Computed values

U7N6Te4 (I4/mmm, no. 139) by GGA-PBE -> net moment 15.89 μB per formula unit
Gd4C2Cl5 (Immm, no. 71) by r²SCAN -> net moment 0.00 μB per formula unit
NiCrO3 (R32, no. 155) by r2SCAN+U -> net moment 4.0 μB per formula unit
VWSe2Te2 (P3m1, no. 156) by r²SCAN (remark: another spin order may be lower) -> net moment 1.00 μB per formula unit
KNa2BN2 (I4/mmm, no. 139) by r²SCAN -> net moment 0.00 μB per formula unit
MnPtNi2 (Pmmm, no. 47) by WC (remark: not the ground state) -> net moment 3.79 μB per formula unit
InGa3O6 (P63/mcm) by r²SCAN -> net moment 0.00 μB per formula unit
NaCaNi4As4 (P4/nmm) by r2SCAN+rVV10 -> net moment 0.00 μB per formula unit